DFT results

Calculations on Hf2Ni6Al in P-3m1 with r2SCAN yield an imaginary part of the interband dielectric function at 0.5 eV of 80, an imaginary part of the interband dielectric function at 0.75 eV of 49, an imaginary part of the interband dielectric function at 1 eV of 42, an imaginary part of the interband dielectric function at 1.25 eV of 34, an imaginary part of the interband dielectric function at 1.5 eV of 30 and an imaginary part of the interband dielectric function at 2 eV of 24.